Calculated properties

Task: estimate the r²SCAN result for tetragonal Mo1 Zn1 Zr6 (I4/mmm, No. 139).
Answer: DOS at the Fermi level 0.81 per eV per atom

Task: estimate the r²SCAN result for Mg6IrPd5 (Cmmm).
Answer: Ir 5d orbital occupancy per atom 8.7, DOS-weighted average of E − E_F over occupied Ir 5d states -2.26 eV, Pd 4d orbital occupancy per atom 9.6 and DOS-weighted average of E − E_F over occupied Pd 4d states -3.30 eV

Task: estimate the r2SCAN+U result for trigonal Cl9 Cu2 Ni1 Rb3 (P-3m1, No. 164).
Answer: formation energy per atom -1.37 eV/atom

Task: estimate the r2SCAN+U and HSE06 result for huntite-type YCr₃(BO₃)₄.
Answer: ε(0) 10.0